DFT results

FeIr3 (No. 65)
functional: DFT-r2SCAN
unit-cell volume: 110.6 Å³
number of formula units Z: 2

La2Ga3Ge4 (Cmce)
functional: DFT-r2SCAN
cell volume: 764.3 Å³
number of atoms in the cell: 36

BaCaHf2O6 (P4/mmm)
functional: PET-OMat-S (machine-learned potential)
conventional cell volume: 143.0 Å³
number of atoms in the cell: 10

Sr2Sn3O8 (No. 12)
functional: SevenNet-l3i5 (machine-learned potential)
volume of the unit cell (Z = 2): 403.5 Å³